formula & symmetry & case & method & remark & result & experiment \\
\hline
GdNi & Cmcm & - & r2SCAN meta-GGA & metallic, and in good metals electrons carry most of the heat & bulk over shear modulus 3.54; longitudinal sound speed 3.41 km/s; transverse sound speed 1.55 km/s; mean sound speed 1.74 km/s; Debye temperature 190 K; minimum lattice thermal conductivity 0.49 W/(m K) & Debye temperature 205 K (CrB type, calorimetric, Debye fit above the Curie point, corrected for 5 at.% oxide, heat capacity fit) \\
Mg$_{3}$Pt$_{5}$ & Pbam & - & r2SCAN meta-GGA & - & mean Bader basin volume (Mg) 5.1 Å³; mean Bader basin volume (Pt) 21.5 Å³ & - \\
LaMgPd$_{6}$ & P4/mmm & - & r2SCAN meta-GGA & - & bulk modulus 127 GPa & - \\
In2TiO5 & Pnma & window: 580 850 & r2SCAN meta-GGA & - & strongest infrared line between 580 and 850 cm⁻¹ 610 cm⁻¹; strength of the strongest infrared line between 580 and 850 cm⁻¹ 2389 km/mol per formula unit; strength per volume of all the infrared lines between 580 and 850 cm⁻¹ 30.83 km/mol per Å³; share of the strongest infrared line between 580 and 850 cm⁻¹ in the strength of all 25 %; highest vibration at Γ, without the longitudinal shift 812 cm⁻¹ & - \\